AgAuO2 (P21/c); AFQMC on cohesion (against r²SCAN); ΔE_coh (AFQMC − DFT): -0.13 eV atom⁻¹